gallium aluminum silicide (GaAl₁₄Si) [Amm2, no. 38] was studied in DFT-r2SCAN, where its imaginary part of the interband dielectric function at 3 eV equals 6.2 and its imaginary part of the interband dielectric function at 5 eV equals 1.3. K₂Co(SeO₃)₂ [C2/m, no. 12] was studied in r2SCAN+U, where its potassium 3p occupation number per atom equals 6.0, its K 3p-band center vs. VBM (occupied states) equals -12.12 eV, its cobalt 3d occupation number per atom equals 7.2, its Co 3d-band center vs. VBM (occupied states) equals -2.24 eV, its selenium 4p occupation number per atom equals 2.1 and its Se 4p-band center vs. VBM (occupied states) equals -4.98 eV. Within HSEsol, AgZn₂O(BO₃) [P2₁/c, no. 14] is found to have a magnetization M of 0.00 Bohr magnetons per atom. BaNi2Bi2 [I4/mmm] was studied in DFT-r2SCAN, where its D_calc equals 8.99 g/cm^3. Within HSE06 + SOC, electrons in Cu₂CdSnTe₃S [Cm, no. 8] is found to have a maximum power factor per unit relaxation time (PF/τ) at 300 K of 3.1 ×10¹⁰ W/(m K² s), a maximum power factor per unit relaxation time (PF/τ) at 600 K of 8.7 ×10¹⁰ W/(m K² s) and a maximum power factor per unit relaxation time (PF/τ) at 900 K of 17 ×10¹⁰ W/(m K² s). Y₂Pd₂Au intermetallic [P4/mbm, no. 127] was studied in N12-SX, where its calculated electronic band gap equals 0.00 eV. Within DFT-r2SCAN, the (001) face of La₃Mn₄Sn₄ intermetallic [Immm, no. 71] is found to have a surface energy of 1.13 J m⁻². Within optB88-vdW, CuPdSn intermetallic [I4/mmm, no. 139] is found to have a calculated electronic band gap of 0.00 eV. barium rhodium palladium antimonide (Ba₂Rh₃PdSb₄) [P4̄m2, no. 115] was studied in DFT-r2SCAN, where its plasma frequency equals 3.87 eV, its rms band velocity at the Fermi level equals 4.77 ×10⁵ m/s, its interconnect figure of merit ρλ equals 16.7 ×10⁻¹⁶ Ω m², its smallest intraband plasma frequency equals 2.53 eV, its max. plasma freq. equals 4.39 eV and its ρλ along the most favorable axis equals 12.8 ×10⁻¹⁶ Ω m². Within r2SCAN + SOC, holes in CuNbO3 [P21/c] (remark: The undoped crystal's own electrons and holes change the coefficient by 10 μV/K or more up to 10¹⁸ per cm³ at 600 K and up to 10²⁰ at 900 K, and the second set's often at heavier doping and lower temperature too. Those values, of which some even have their sign reversed, hang on the gap, and on giving electrons and holes the same relaxation time. r2SCAN usually makes a gap too narrow. HSE06 gives these bands a gap of 1.80 eV) is found to have a thermopower at 300 K for a doping level of 1e+18 cm⁻³ of 728 μV/K, a thermopower at 300 K for a doping level of 1e+19 cm⁻³ of 530 μV/K, a thermopower at 300 K for a doping level of 1e+20 cm⁻³ of 333 μV/K and a thermopower at 300 K for a doping level of 1e+21 cm⁻³ of 145 μV/K. Sc2S3-type Lu₂Se₃ (at 600 K) was studied in r2SCAN+rVV10, where its median MFP of heat-carrying phonons equals 31 nm, its median velocity of the phonons responsible for heat conduction equals 1.8 km s⁻¹ and its median heat-carrier lifetime equals 14 ps. Within DFT-r2SCAN, yttrium gallium germanide (Y₂Ga₂Ge) [C2/m, no. 12] is found to have a zz component of the Ge electric-field-gradient tensor in its principal axis system of -6.90 ×10²¹ V/m², an asymmetry parameter η of the Ge EFG tensor of 0.27, an unsigned quadrupole coupling constant (QCC) of Ge of 32.7 MHz and a highest-frequency Ge NQR line of 5.42 MHz. Within r2SCAN + SOC, holes in WO2F2 [Cmcm] is found to have a thermopower at 300 K for a doping level of 1e+18 cm⁻³ of 661 μV/K, a thermopower at 300 K for a doping level of 1e+19 cm⁻³ of 463 μV/K, a thermopower at 300 K for a doping level of 1e+20 cm⁻³ of 265 μV/K and a thermopower at 300 K for a doping level of 1e+21 cm⁻³ of 78 μV/K. Within DFT-r2SCAN, V₅CrRu₆ intermetallic [Cmmm, no. 65] is found to have a mean Bader effective charge Q_B of V of 1.13 e, a mean Bader effective charge Q_B of Cr of 0.76 e and a mean Bader effective charge Q_B of Ru of -1.07 e. Within DFT-r2SCAN, the (100) face of yttrium zinc silicide (Y₂ZnSi₃) [Fddd, no. 70] is found to have a surface energy of 1.10 J m⁻². Within DFT-r2SCAN, skutterudite IrP₃(110) surface (P-terminated, with 2 P beneath, from the bulk band edges) is found to have a surface electron affinity of 4.12 eV.